Compound & Space group & Functional & Result \\
\hline
rhodium copper boride RhCuB & Fdd2, No. 43 & r²SCAN & mean Bader charge on rhodium atoms -0.30 e; mean Bader charge on copper atoms 0.28 e; mean Bader charge on boron atoms 0.02 e \\
ZrV₂Ru₃ intermetallic & P4/mmm, No. 123 & r²SCAN & mean Bader charge on zirconium atoms 1.32 e; mean Bader charge on vanadium atoms 1.14 e; mean Bader charge on ruthenium atoms -1.20 e \\
Y₃Mg₃Rh₂Ir intermetallic & P-62m, No. 189 & r²SCAN & mean Bader charge on yttrium atoms 1.59 e; mean Bader charge on magnesium atoms 1.43 e; mean Bader charge on rhodium atoms -2.70 e; mean Bader charge on iridium atoms -3.66 e \\
Ca2PaRh2 & C2/c & r²SCAN & mean Bader charge on calcium atoms 1.31 e; mean Bader charge on protactinium atoms 0.90 e; mean Bader charge on rhodium atoms -1.76 e \\
Ba3Cu9Zn2 & Immm & r²SCAN & mean Bader charge on barium atoms 1.15 e; mean Bader charge on copper atoms -0.37 e; mean Bader charge on zinc atoms -0.05 e \\
strontium nickel osmium oxide Sr₃NiOs₂O₉ & P-3m1, No. 164 & r²SCAN+U & mean Bader charge on strontium atoms 1.65 e; mean Bader charge on nickel atoms 1.42 e; mean Bader charge on osmium atoms 2.32 e; mean Bader charge on oxygen atoms -1.22 e \\
CoNiIr₂ intermetallic & I-4m2, No. 119 & r²SCAN & mean Bader charge on cobalt atoms 0.47 e; mean Bader charge on nickel atoms 0.21 e; mean Bader charge on iridium atoms -0.34 e \\
C₃H₃Br₂Cu₂N₃ & P6₃mc, No. 186 & r²SCAN+rVV10 & mean Bader charge on copper atoms 0.65 e; mean Bader charge on carbon atoms 1.16 e; mean Bader charge on nitrogen atoms -1.32 e; mean Bader charge on hydrogen atoms 0.14 e; mean Bader charge on bromine atoms -0.60 e \\
rubidium beryllium chromium telluride RbBeCrTe₃ & Cmcm, No. 63 & r²SCAN+rVV10 & mean Bader charge on rubidium atoms 0.79 e; mean Bader charge on beryllium atoms 1.54 e; mean Bader charge on chromium atoms 1.05 e; mean Bader charge on tellurium atoms -1.13 e \\
MgCu₄Zn₂ intermetallic & I4/mmm, No. 139 & r²SCAN & mean Bader charge on magnesium atoms 1.60 e; mean Bader charge on copper atoms -0.44 e; mean Bader charge on zinc atoms 0.07 e \\
Ba₂Mg₄Zn₃Al intermetallic & P-4m2, No. 115 & r²SCAN & mean Bader charge on barium atoms 1.16 e; mean Bader charge on magnesium atoms 1.21 e; mean Bader charge on zinc atoms -1.83 e; mean Bader charge on aluminum atoms -1.68 e \\
YFeSi2 & P21/m & r²SCAN & mean Bader charge on yttrium atoms 1.66 e; mean Bader charge on iron atoms -0.70 e; mean Bader charge on silicon atoms -0.48 e \\
LaRhAl intermetallic & P-62m, No. 189 & r²SCAN & mean Bader charge on lanthanum atoms 1.32 e; mean Bader charge on rhodium atoms -2.13 e; mean Bader charge on aluminum atoms 0.81 e \\
Cs₃PbGe₂Br₉ & P-3m1, No. 164 & r²SCAN+rVV10 & mean Bader charge on cesium atoms 0.87 e; mean Bader charge on lead atoms 1.16 e; mean Bader charge on germanium atoms 1.01 e; mean Bader charge on bromine atoms -0.64 e \\
magnesium indium arsenide MgIn₂As₂ & P6₃/mmc, No. 194 & r²SCAN & mean Bader charge on magnesium atoms 1.64 e; mean Bader charge on indium atoms 0.60 e; mean Bader charge on arsenic atoms -1.42 e \\
lithium platinum sulfide Li₂PtS₂ & Immm, No. 71 & r²SCAN & mean Bader charge on lithium atoms 0.90 e; mean Bader charge on platinum atoms 0.03 e; mean Bader charge on sulfur atoms -0.91 e \\
sodium nickel fluoride NaNiF₄ & P2₁/c, No. 14 & r²SCAN+U & mean Bader charge on sodium atoms 0.91 e; mean Bader charge on nickel atoms 1.76 e; mean Bader charge on fluorine atoms -0.67 e \\
AlTiV2O6 & R3 & r²SCAN+U & mean Bader charge on aluminum atoms 2.59 e; mean Bader charge on titanium atoms 2.29 e; mean Bader charge on vanadium atoms 1.80 e; mean Bader charge on oxygen atoms -1.41 e \\
Sc12Ni6In & Im-3 & r²SCAN & mean Bader charge on scandium atoms 1.26 e; mean Bader charge on nickel atoms -1.92 e; mean Bader charge on indium atoms -2.69 e \\
C₁₆H₂₈Co₂N₂O₂₂P₄ & P-1, No. 2 & r²SCAN+rVV10 & mean Bader charge on nitrogen atoms -1.36 e; mean Bader charge on hydrogen atoms 0.40 e; mean Bader charge on cobalt atoms 1.46 e; mean Bader charge on carbon atoms 0.28 e; mean Bader charge on phosphorus atoms 3.62 e; mean Bader charge on oxygen atoms -1.38 e \\
Sr₆Si₅N₂ & Pmmn, No. 59 & r²SCAN & mean Bader charge on strontium atoms 1.36 e; mean Bader charge on silicon atoms -0.76 e; mean Bader charge on nitrogen atoms -2.18 e \\
FrBaTaS4 & P21/m & r²SCAN+rVV10 & mean Bader charge on francium atoms 0.85 e; mean Bader charge on barium atoms 1.51 e; mean Bader charge on tantalum atoms 2.03 e; mean Bader charge on sulfur atoms -1.10 e \\
RbKTl2O2 & Cm & r²SCAN & mean Bader charge on rubidium atoms 0.79 e; mean Bader charge on potassium atoms 0.81 e; mean Bader charge on thallium atoms 0.46 e; mean Bader charge on oxygen atoms -1.25 e \\
HfCu intermetallic & P4mm, No. 99 & r²SCAN & mean Bader charge on hafnium atoms 0.98 e; mean Bader charge on copper atoms -0.89 e \\
mercury gallium chloride HgGaCl₃ & P2₁, No. 4 & r²SCAN+rVV10 & mean Bader charge on mercury atoms 0.33 e; mean Bader charge on gallium atoms 1.41 e; mean Bader charge on chlorine atoms -0.58 e \\
FeCrO₂Br₂ & Pmm2, No. 25 & r²SCAN+U+rVV10 & mean Bader charge on iron atoms 1.77 e; mean Bader charge on chromium atoms 1.75 e; mean Bader charge on oxygen atoms -1.25 e; mean Bader charge on bromine atoms -0.51 e \\
TiSnO4 & I-4m2 & r²SCAN & mean Bader charge on titanium atoms 2.38 e; mean Bader charge on tin atoms 2.64 e; mean Bader charge on oxygen atoms -1.25 e \\
zirconium cobalt silicide Zr₂CoSi₂ & C2/m, No. 12 & r²SCAN & mean Bader charge on zirconium atoms 1.44 e; mean Bader charge on cobalt atoms -0.75 e; mean Bader charge on silicon atoms -1.06 e \\
C₈H₁₄Cl₂N₂O₂Pd & P-1, No. 2 & r²SCAN+rVV10 & mean Bader charge on nitrogen atoms -1.23 e; mean Bader charge on hydrogen atoms 0.08 e; mean Bader charge on palladium atoms 0.75 e; mean Bader charge on carbon atoms 0.50 e; mean Bader charge on oxygen atoms -1.12 e; mean Bader charge on chlorine atoms -0.56 e \\
BaAg₂SiTe₃Se & Cm, No. 8 & r²SCAN+rVV10 & mean Bader charge on silver atoms 0.20 e; mean Bader charge on barium atoms 1.45 e; mean Bader charge on silicon atoms 1.31 e; mean Bader charge on tellurium atoms -0.69 e; mean Bader charge on selenium atoms -1.09 e \\
Ba₂B₂O₅ & P-1, No. 2 & r²SCAN & mean Bader charge on barium atoms 1.64 e; mean Bader charge on boron atoms 2.40 e; mean Bader charge on oxygen atoms -1.61 e \\
lanthanum copper telluride La₂CuTe₄ & P2₁, No. 4 & r²SCAN+rVV10 & mean Bader charge on lanthanum atoms 1.70 e; mean Bader charge on copper atoms 0.13 e; mean Bader charge on tellurium atoms -0.88 e \\